First-principles data

Formula, Symmetry, Method, Unit cell volume (Z = 2) [Å³]
La2Ag2In, P4/mbm, r2SCAN, 272.7